## Ti3Bi2 (space group #166)
LDA results
volume of the unit cell (hexagonal axes): 603.4 Å³
number of atoms in the cell: 30

## MgLa2ZrO6 (space group #148)
HSE06 results
volume of the unit cell (hexagonal axes, Z = 3): 393.5 Å³

## BaMgGe (space group #129)
r²SCAN results
cell volume V (6 atoms): 172.7 Å³
volume per atom: 28.78 Å³

## CdSiN2 (space group #187)
LDA results
unit cell volume: 54.93 Å³
number of formula units Z: 1

## Ti4SiPd (space group P-6m2)
PW91 results
volume of the conventional unit cell (Z = 1): 95.55 Å³
volume per atom: 15.92 Å³

## Ru3RhCo2Al6 (space group #8)
TPSS results
cell volume V: 305.9 Å³
number of formula units Z: 2

## Sr3NbN3 (space group #63)
PBEsol results
unit cell volume: 549.8 Å³
number of atoms in the cell: 28
volume per atom: 19.64 Å³

## Cs2CuGaCl6 (space group Fm-3m)
PBEsol results
cell volume (Z = 4): 966.1 Å³

## SnGe (space group P63mc)
r²SCAN results
volume of the unit cell: 115.0 Å³
number of formula units Z: 2

## bismuth selenide (space group #56)
SevenNet-0 (machine-learned potential) results
cell volume V: 649.5 Å³
number of atoms in the cell: 20

## CsRbFe4As4 (space group Cmmm)
PET-OMat-S (machine-learned potential) results
unit-cell volume: 435.3 Å³
number of atoms in the cell: 20
volume per atom: 21.76 Å³

## CaPt5 (space group #191)
MACE-MPA-0 (machine-learned potential) results
volume of the conventional unit cell (6 atoms): 111.8 Å³

## Pb4Te3Se (space group #221)
PET-MAD-S 1.6 (machine-learned potential) results
volume of the conventional unit cell: 270.8 Å³
number of formula units Z: 1

## Cs6LaSc(AsO4)4 (space group #12)
r²SCAN results
unit-cell volume (Z = 2): 1059 Å³
volume per atom: 18.91 Å³

## Ca4IrRhAg2N2 (space group #139)
LDA results
volume of the conventional unit cell (20 atoms): 357.6 Å³
volume per atom: 17.88 Å³

## Ti3V2Al (space group Cmmm)
r²SCAN+D3(BJ) results
cell volume V (Z = 2): 181.3 Å³